Calculated properties

Formula; Space group; Theory; Result
beta′-MgAg; -; DFT-r2SCAN; "unit cell volume 36.06 Å³; number of atoms in the cell 2; volume per atom 18.03 Å³"
NiCoO2; R-3m; DFT-PBEsol; unit cell volume (hexagonal axes, 12 atoms) 111.7 Å³
CaY2Cu2; P4/mbm; DFT-r2SCAN; unit cell volume (Z = 2) 242.7 Å³
CdI2-type HfSe2; -; PBE+D3(BJ); unit cell volume (Z = 1) 72.65 Å³